Simulation summary

* CaFe₂Nb₂O₉ (Cmc2₁): r2SCAN total magnetic moment 0.00 μB per formula unit
* AgTaMoS4 (Pmma): r2SCAN+rVV10 total magnetic moment 0.00 μB per formula unit
* K3Na3ScBr8 (R-3m): r2SCAN+rVV10 total magnetic moment 1.00 μB per formula unit
* BaThRe₄Si₄C₂ (P4/mmm): r2SCAN total magnetic moment 0.00 μB per formula unit
* RaMnSbF (P4/nmm): r2SCAN+rVV10 total magnetic moment 0.00 μB per formula unit
* HfPt₂Zn (Fm3̄m): r2SCAN total magnetic moment 0.00 μB per formula unit
* HfNb₃C₄ (P3̄m1): PBEsol total magnetic moment 0.00 μB per formula unit
* ThIrC₆ (P6/mmm): r2SCAN+rVV10 total magnetic moment 0.00 μB per formula unit
* Mg₂ZnSbAs (P3m1): r2SCAN total magnetic moment 0.00 μB per formula unit
* Hf₂Se (P3̄m1): r2SCAN+rVV10 total magnetic moment 0.00 μB per formula unit
* Li₂ZnSiO₄ (I4̄2m): r2SCAN total magnetic moment 0.00 μB per formula unit
* NaAgRuCl₆ (P312): CAM-B3LYP (remark: another spin order may be lower) total magnetic moment 2.00 μB per formula unit
* Ni₂Cu₃Ag₃Al₂ (Pm): MS-B86bl (remark: another spin order may be lower) total magnetic moment 0.76 μB per formula unit
* Fe₃O₄F (C2/c): r2SCAN total magnetic moment 0.00 μB per formula unit
* Pb2TeO5 (C2/c): r2SCAN total magnetic moment 0.00 μB per formula unit
* CdGa₄P₄S (R3m): r2SCAN+rVV10 total magnetic moment 0.00 μB per formula unit
* Ca3Ni6RuB2 (Cm): r2SCAN total magnetic moment 0.00 μB per formula unit
* Ba26YO26N (P-3m1): r2SCAN total magnetic moment 0.00 μB per formula unit
* Lu₃CoGa₅ (P6̄2m): r2SCAN total magnetic moment 0.00 μB per formula unit
* LuAlO₃ (R3c): HSE06 total magnetic moment 0.00 μB per formula unit
* Cs₂NaGdBr₆ (Fm3̄m): r2SCAN+rVV10 total magnetic moment 7.0 μB per formula unit
* PaRuV₂O₈ (Cmmm): r2SCAN+U total magnetic moment 0.00 μB per formula unit
* Eu₂PI (R3̄m): r2SCAN+rVV10 (remark: the magnetic order is undecided) total magnetic moment 14.0 μB per formula unit
* FePtCoNi5 (P4/mmm): LDA (remark: another spin order may be lower) total magnetic moment 7.82 μB per formula unit
* Tl2Cu2ThSe4 (C2/m): r2SCAN+rVV10 total magnetic moment 0.00 μB per formula unit
* KZnSb (P6₃/mmc): r2SCAN+rVV10 total magnetic moment 0.00 μB per formula unit
* CsZr₂Ti₃NbO₁₃ (P1̄): r2SCANh total magnetic moment 0.00 μB per formula unit
* Zn4B6O13 (I-43m): HSE06 total magnetic moment 0.00 μB per formula unit
* LiIn₂GeSb (R3m): r2SCAN+rVV10 total magnetic moment 0.00 μB per formula unit
* Ca₃IrO₆ (R3̄): r2SCAN total magnetic moment 0.00 μB per formula unit
* Ni₂TiO₄ (I4/mmm): r2SCAN+U total magnetic moment 0.00 μB per formula unit
* Ba2CrMnO6 (P-3m1): PW91 (remark: another spin order may be lower) total magnetic moment 3.63 μB per formula unit